First-principles data

Compound & Space group & System & Method & Remark & Result \\
\hline
β-silicon nitride & - & In diffusing interstitially, charge state +1 & r2SCAN & this method missed its lab check & energy barrier to migration along [0 0 1] 0.05 eV \\
In$_5$Ga$_3$P$_4$As$_4$ & R3m & - & PBEsol & - & ΔE$_f$ -0.2 eV atom⁻¹ \\
quaternary Heusler VFeCoAl & F-43m & neutral Co vacancy & r2SCAN & - & net magnetic moment of the vacancy supercell relative to the pristine supercell 2.06 μ_B \\
Sn$_2$HfGeN$_4$ & Cm & under uniaxial strain of +2% in the [010] direction & HSE06 & - & calculated E$_{gap}$ 1.9 eV \\
Cu3SiTe4 & I-42m & - & r2SCAN+rVV10 & - & shear modulus μ 22.0 GPa; Young's modulus 59.1 GPa; negative ratio of transverse to axial strain 0.35; crystal density 5.99 g cm⁻³; B 63.7 GPa; universal elastic anisotropy index 0.89 \\
NaGaIn$_2$I$_6$ & R$\bar{3}$ & - & PET-MAD-S 1.6 (machine-learned potential) & - & minimum optical phonon frequency ω$_{min}$ at the Γ point (imaginary modes negative) 31.69 cm-1 \\
monoclinic Ba$_2$BiSbO$_6$ & - & N-for-O substitution (NO), Wyckoff position 8j (0.03, 0.27, 0.3) & r2SCAN with HSE06 band edges & - & unpaired electron number in the q = +1 state 0.00; unpaired electron number in the q = 0 state 1; unpaired electron number in the q = -1 state 0.00 \\
Zr2SnC MAX phase & P63/mmc & - & PBE+D3 & - & C$_{33}$ 246 GPa; C$_{44}$ 100 GPa; C$_{66}$ 88.1 GPa \\
BaMgRuIn2 & P4/mmm & - & r2SCAN & - & electric field gradient V$_{zz}$ at Ba 1.26 ×10²¹ V/m²; EFG asymmetry (Ba) 0.00; modulus of the barium nuclear quadrupole coupling e²Qq/h 7.21 MHz; maximum barium nuclear quadrupole resonance (NQR) frequency 3.61 MHz; electric field gradient V$_{zz}$ at Mg -3.78 ×10²¹ V/m²; EFG asymmetry (Mg) 0.00 \\
Ca$_2$FePt$_3$Ge$_4$ & P$\bar{4}$m2 & - & r2SCAN & - & density of states at the Fermi level with spin-orbit coupling 0.39 per eV per atom \\
zinc rhodium oxide spinel & - & - & r2SCAN & - & maximum polar LO phonon wavenumber 626 cm-1 \\
GaAl$_4$P$_5$ & I$\bar{4}$ & (001) plane strained biaxially by +1.6% & PET-OMAD-S+D3(BJ) (machine-learned potential) & - & direction-averaged lattice contribution to the thermal conductivity at 300 K 34.24 W/(m K); κ$_{ph}$(300 K) perpendicular to the c axis 35.20 W/(m K); c-axis κ$_{lat}$ at 300 K 32.33 W/(m K); directionally averaged lattice thermal conductivity at 300 K without isotope scattering 34.82 W/(m K) \\
TaSeS & P-3m1 & - & r2SCAN+rVV10 & - & real part of the dielectric function at 633 nm 9.4; ε″(633 nm) 4.7 \\
CuPdTe$_3$ & P2$_1$/m & - & HSE06 & - & calculated fundamental gap including spin–orbit effects 0.00 eV \\
indium gallium zinc oxide & R3m & Mg in an interstitial position ($\mathrm{Mg_{i}}$) & DD-RSH-CAM & further charges may be stable & (2+/+) double donor level above the valence band 4.36 eV; (2+/+) double donor level below the conduction band 0.11 eV; (+/0) donor level above the valence band 4.44 eV; (+/0) donor level below the conduction band 0.03 eV \\
W$_9$SnPt$_{17}$ & Imm2 & - & HISS & - & D(E) averaged from about 0.4 eV below to about 0.4 eV above E$_F$ 0.400 states/eV per atom \\
C$_{12}$H$_{12}$S$_4$ & P2$_1$/c & - & HSE06+D3(BJ) & - & conduction-band effective mass 2.70 mₑ \\
CrRhGa$_2$ & Fm$\bar{3}$m & - & r2SCAN & - & interband part of Im ε(ω) at a photon energy of 3 eV 12; interband part of Im ε(ω) at a photon energy of 5 eV 9.5 \\
InRhF6 & C2/m & - & r2SCAN+rVV10 & - & average volume per atom 13 Å³ per atom \\
Ta$_{0.5}$Mo$_{0.5}$B & Cmcm & statistically disordered mixed crystal & r2SCAN & - & ΔE$_f$ -0.7 eV atom⁻¹ \\
ZrSe5 & Cmcm & - & r2SCAN+D4 & - & average volume per atom 27 Å³ per atom \\
Sr3Lu4O9 & R3 & neutral Lu vacancy (site 4 of 4), 32-atom cell, from the pure elements & r2SCAN & - & defect formation enthalpy ΔH$_f$ 12.9 eV \\
YNi4P2 & P42/mnm & (001) surface, 8.9 Å film & r2SCAN & - & specific surface energy 1.9 J m⁻² \\
CuTa2O6 & P42/mnm & - & r2SCAN & - & % change in a per 1% change in cell volume 0.39; percent change in lattice parameter c per 1% change in volume 0.22 \\
Cd3Se2S & Immm & - & r2SCAN+rVV10 & - & bulk modulus K 78 GPa \\
FePt4Ni2Pd & Pm & - & r2SCAN & - & net magnetization 0.8 Bohr magnetons per atom \\
LiHoP4O12 & C2/c & at 600 K & r2SCAN & - & third-order anharmonic force in classically sampled thermal configurations as a percent of the harmonic force 18; percentage contribution of four-phonon processes to the scattering of heat-carrying phonons 22; percentage contribution of tunneling to thermal conductivity 33 \\
La$_3$Mg$_3$Pd$_2$Pt & P$\bar{6}$2m & - & r2SCAN & - & interband part of Im ε(ω) at a photon energy of 3 eV 9.0; interband part of Im ε(ω) at a photon energy of 5 eV 5.5 \\
gadolinium pyrogermanate & P1 & - & r2SCAN & - & mean net atomic charge of Gd from Bader analysis 2.25 e; mean net atomic charge of Ge from Bader analysis 2.44 e; mean net atomic charge of O from Bader analysis -1.34 e \\
Pd$_6$Cu$_2$Ge & C2/m & (100)-oriented surface, 8.0-Å-thick slab & r2SCAN & doubtful & D(E) averaged from about 0.2 eV below to about 0.2 eV above E$_F$ 0.566 states/eV per atom \\
Y$_3$Co$_2$Ni & P4/mmm & - & r2SCAN & - & net magnetization 0.2 Bohr magnetons per atom \\
monoclinic Li₅US₅ & C2/m & - & r2SCAN & - & U-site μ$_{spin}$ magnitude (incl. SOC) 1.08 μ_B \\